First-principles data

Formula	Symmetry	Theory	Work function [eV]
(221) Mo6SiZn surface	Pm-3, no. 200	DFT-r2SCAN	4.12